According to r²SCAN+U shifted to the HSE06 gap, Fe1 Li8 O6 (P1̄, #2) has a refractive index at 589 nm for light polarized at 61° to b of 1.92, a refractive index at 589 nm at 23° to the c axis of 2.31 and a RI at 589 nm (vibration direction 36° from a) of 2.36.
At the HSEsol level, Sb16 Si7 Ti1 Zn8 (I4̄, #82) shows a crystal density of 5.21 g/cm³ and an energy relative to the most stable decomposition products of 115 meV per atom.
According to LAK, Nb2SiC (P63/mmc) has a theoretical band gap of 0.00 eV.
According to r²SCAN, Cr6 Mg1 P4 (P6̄m2, #187) (remark: metallic, and in good metals electrons carry most of the heat) has a bulk-to-shear modulus ratio of 1.38, a longitudinal acoustic velocity of 6.35 km s⁻¹, a shear wave velocity of 3.85 km s⁻¹, a Debye-averaged speed of sound of 4.25 km s⁻¹, a Debye temp. of 527 K and a minimal lattice thermal conductivity (k_min) of 1.4 W/m·K.
At the r²SCAN+rVV10 level, Pd1 S4 Sn1 (P2/m, #10) shows an electric field gradient (EFG) V_zz at tin nuclei of 4.03 ×10²¹ V/m² and a tin electric field gradient (EFG) asymmetry parameter of 0.63.
At the r²SCAN level, RuPt2CoGe2 (P-6m2) shows a volume of 13.9 Å^3/atom.
According to GGA-PBEsol, the (110) facet of C4 Nb1 Ta2 Ti1 (P4mm, #99) (6.6 Å thick) (remark: doubtful) has a work function of 3.49 eV.
According to r²SCAN, Bi2 S6 Ta3 (P6₃/mcm, #193) (remark: metallic, and in good metals electrons carry most of the heat) has a bulk-to-shear modulus ratio of 2.70, a longitudinal acoustic velocity of 3.85 km s⁻¹, a shear wave velocity of 1.91 km s⁻¹, a Debye-averaged speed of sound of 2.15 km s⁻¹, a Debye temp. of 226 K and a minimal lattice thermal conductivity (k_min) of 0.53 W/m·K.
According to r²SCAN, Cd6 Sc1 Zr1 (P6̄m2, #187) has a hyperbolic bandwidth of 0.00 eV and an average interband contribution to Im(ε) in the 800–2500 nm range of 39.
At the r²SCAN+U level, Co3 Li3 O16 P4 (P1, #1) shows a Bader partial charge averaged over Li sites of 0.91 e, a Bader partial charge averaged over Co sites of 1.78 e, a Bader partial charge averaged over P sites of 3.88 e and a Bader partial charge averaged over O sites of -1.47 e.
According to r²SCAN, C1 Ge3 Mo5 (P6₃/mcm, #193) has a C 2p orbital occupancy per atom of 3.1 and an occupied C 2p band centre relative to E_F of -5.41 eV.
At the HSE level, the (101̄4) facet of Sb1 Se3 Si1 (R3̄, #148) (terminated by Se over Se, Sb and Si, from the bulk band edges) shows a surface ionization potential (IP) of 5.24 eV.
According to r²SCAN, ordered Ba₀.₇₅Ca₀.₂₅Si₂ (R32, #155) has a volume of 24.4 Å^3/atom.
According to HSE, a (112̄0)-oriented film of Cu1 Gd1 O2 (thickness: approx. 7 Å, indexing: ordered cell) has a maximum local spin moment of 6.911 Bohr magnetons.
According to HSE, Co3NP (Cmcm) has a theoretical band gap of 0.00 eV.
According to r²SCAN, Fe1 La2 Pt1 Si4 (Amm2, #38) has an average Bader volume of La of 21.2 Å^3, an average Bader volume of Fe of 13.7 Å^3, an average Bader volume of Pt of 22.9 Å^3 and an average Bader volume of Si of 18.4 Å^3.